DFT results

| crystal | symmetry | system | functional | remark | ΔEf [eV atom⁻¹] | measured |
|---|---|---|---|---|---|---|
| tetragonal YbTaRu2 | #123 | - | r2SCAN meta-GGA | - | -0.41 | - |
| Sr2FeAuS4 | Pm | - | r2SCAN meta-GGA | - | -1.37 | - |
| orthorhombic CsLuMnS3 | #63 | - | r2SCAN+rVV10 | - | -1.81 | - |
| orthorhombic Zr3SiO | #63 | - | r2SCAN+rVV10 | - | -1.68 | - |
| Ca3PbTe4 | Pmmm | - | r2SCAN+rVV10 | - | -1.55 | - |
| monoclinic Sr4Pd2Ag5 | #10 | - | r2SCAN meta-GGA | - | -0.34 | - |
| monoclinic SrAgF4 | #12 | - | r2SCAN meta-GGA | - | -2.77 | - |
| tetragonal BaEuH2Br2 | #99 | - | r2SCAN meta-GGA | - | -1.59 | - |
| triclinic PaBr3 | #2 | - | r2SCAN+rVV10 | - | -1.55 | - |
| tetragonal dinickel boride (Ni2B) | #140 | - | PET-OMATPES (a learned potential that was trained on r2SCAN), at its own relaxed structure and not DFT's | - | -0.29 | formation enthalpy -63.8 kJ/mol (tetragonal, 298 K) |
| tetragonal CsMnRhAs2 | #119 | - | r2SCAN meta-GGA | - | -0.59 | - |
| monoclinic K4Sn2Ge2As2SbP | #8 | superlattice, 1/1 stacking | DFT-LDA | doubtful: it includes the strain energy of another functional's geometry | -0.32 | - |
| tetragonal ZrTi5Fe4Cu2 | #139 | - | r2SCAN meta-GGA | - | -0.11 | - |
| Heusler Ni2NbSn | - | - | optB86b-vdW | - | -0.22 | - |
| tetragonal Mn2Pd8As | #123 | - | r2SCAN meta-GGA | - | -0.41 | - |
| tetragonal Cs2RbH3 | #139 | - | r2SCAN+rVV10 | - | -0.28 | - |
| monoclinic BaAuSbTe3 | #11 | - | r2SCAN+rVV10 | - | -0.72 | - |
| rhombohedral BaSrSbCl | #160 | - | DFT (PBEsol) | - | -1.59 | - |
| rhombohedral Ni3Zn3Ge | #166 | - | r2SCAN meta-GGA | - | -0.19 | - |
| tetragonal Sc4Co3Ga | #123 | - | DFT-LDA | doubtful: it includes the strain energy of another functional's geometry | -0.49 | - |
| cubic MnNiZn6 | #225 | - | MACE-MPA-0 (machine-learned potential) | not the ground state | -0.08 | - |
| monoclinic scandium(III) selenide (Sc2Se3) | #15 | - | r2SCAN meta-GGA | - | -1.95 | - |
| tetragonal MgP2 | #96 | - | r2SCAN meta-GGA | - | -0.48 | - |
| AuNbS3 | P21/m | - | DFT-LDA | doubtful: it includes the strain energy of another functional's geometry | -0.71 | - |
| trigonal Nd6CdSi2S14 | #143 | - | r2SCAN meta-GGA | - | -1.87 | - |
| triclinic Al5P2Sb2As | #1 | - | DFT (PBEsol) | - | -0.34 | - |
| tetragonal FeGeOTe | #129 | - | r2SCAN meta-GGA | - | -0.54 | - |
| tetragonal PtAuZn2 | #123 | - | r2SCAN meta-GGA | - | -0.42 | - |
| monoclinic ZrTi2Se3H3I3 | #8 | - | PET-OMAD-S+D3(BJ) (machine-learned potential) | - | -1.00 | - |
| orthorhombic WIrO4 | #65 | - | r2SCAN meta-GGA | - | -1.53 | - |
| tetragonal Mg2Nb2Zr | #139 | - | DFT (PBEsol) | - | 0.17 | - |
| monoclinic Cs2CN2 | #12 | - | DFT (PBEsol) | - | -0.51 | - |